First-principles data

At the DFT-r2SCAN level, NaAg₂IrCl₆ (R3̄) shows an average Bader volume of Na of 9.4 Å^3, an average Bader volume of Ag of 21.4 Å^3, an average Bader volume of Ir of 14.8 Å^3 and an average Bader volume of Cl of 27.2 Å^3.
At the DFT-r2SCAN level, Nb₁₀PbSi (C2/m) shows a ΔEf of -0.06 eV/atom.
According to r2SCAN+rVV10 shifted to the HSE06 gap, KSrHgSb (F4̄3m) has a zero-frequency electronic refractive index of 3.85, an optical permittivity ε_opt of 14.9, an index of refraction at 589 nm of 4.85, an optical absorption edge at 1 μm⁻¹ (direct transitions only) of 1.45 eV, a theoretical onset energy in excess of the band gap Eg of 0.08 eV and an optical absorption edge at 10 μm⁻¹ (direct transitions only) of 1.53 eV.
At the DFT-r2SCAN level, Ti₆CoAl₂ (P6̄2m) shows a modulus of the aluminum nuclear quadrupole coupling e²Qq/h of 10.1 MHz and an Al NQR frequency ν_NQR (highest line) of 3.02 MHz.
According to DFT-r2SCAN, Pd₈Ga (I4/mmm) has an average imaginary part of the interband relative permittivity (800–2500 nm) of 45.
At the TM level, Pd₂SSe (P4̄m2) shows a cell volume per atom of 19.9 Å³ per atom.
At the DFT-r2SCAN level, Hf₃Ru (Immm) shows an average imaginary part of the interband relative permittivity (800–2500 nm) of 35.
According to r2SCAN+rVV10, PbBiBr₅ (P2₁/m) has a mean atoms-in-molecules (AIM) charge on Pb of 1.20 e, a mean atoms-in-molecules (AIM) charge on Bi of 1.51 e and a mean atoms-in-molecules (AIM) charge on Br of -0.54 e.